Calculated properties

At the SevenNet-0 (machine-learned potential) level, MgZnSiAl2 in I4mm, tetragonal shows a volume of the unit cell (10 atoms) of 179.1 Å³ and a volume per atom of 17.91 Å³.
According to r2SCAN meta-GGA, Fe2CoNi5 in I4/mmm has a cell volume of 173.1 Å³ and a number of atoms in the cell of 16.
According to PET-OMat-S+D3(BJ) (machine-learned potential), aluminum monoselenide in C2/m, monoclinic has a unit cell volume of 204.8 Å³ and a number of formula units Z of 4.
According to GGA-PBEsol, MnRhTe in F-43m, cubic has a conventional cell volume (Z = 4) of 222.6 Å³.
According to GGA-PBE, silica in Pna2_1, orthorhombic has a volume of the unit cell (12 atoms) of 186.7 Å³.
According to GGA-PBEsol, UFe2Ge2 in I4/mmm has a unit cell volume (10 atoms) of 150.5 Å³.
At the Stillinger-Weber (force field) level, zinc sulfide in Cm, monoclinic shows a unit cell volume of 316.0 Å³ and a number of formula units Z of 8.
At the EAM (force field) level, Fe3Co2Ni in P4/mmm, tetragonal shows a cell volume of 68.55 Å³ and a number of formula units Z of 1.